Calculated properties

| Crystal | Symmetry | Method | Result |
|---|---|---|---|
| manganese iron phosphide Mn3FeP4 | Pm, #6 | MACE-MPA-0 (machine-learned potential) | unit cell volume (8 atoms) 90.16 Å³ |
| Sr5Bi2OTe | P4/mmm | HSE | volume of the conventional unit cell (9 atoms) 300.7 Å³ |
| strontium bismuth niobium oxide Sr2BiNbO6 | P4/mmm, #123 | MACE-MPA-0 (machine-learned potential) | conventional cell volume 155.6 Å³; number of atoms in the cell 10; volume per atom 15.56 Å³ |
| K2TlBi3S6 | C2/m | MACE-MPA-0 (machine-learned potential) | volume of the conventional unit cell 671.4 Å³; number of formula units Z 2 |